{"compound": "CNNaO", "space_group": "R3m", "system": "-1.2% biaxial strain in the (0001) plane", "method": "r2SCAN meta-GGA", "perpendicular strain ε⊥ along the (0001) normal [%]": 0.554}
{"compound": "ordered Sc₀.₅Al₀.₅N", "space_group": "R3̄m", "system": "-1.6% biaxial strain in the (0001) plane", "method": "DFT (PBEsol)", "perpendicular strain ε⊥ along the (0001) normal [%]": 0.593}